DFT results

compound  space group  theory  max. EO coefficient r_ij [pm/V]  maximum electro-optic figure of merit n³r [pm/V]  max. EO figure of merit n³r/ε_r (ε_r parallel to the field) [pm/V]
chalcopyrite ZnSiAs2  I-42d  r2SCAN  2.94  108  8.50
defect chalcopyrite Al2CdTe4  -  r²SCAN and r²SCAN+rVV10  4.48  86.0  8.95
CdAg4Ge2S7  Cc  r2SCAN  5.08  92.2  8.70
ordered SiTe1.5S0.5  Cm  r²SCAN and r²SCAN+rVV10  2.09  28.8  4.53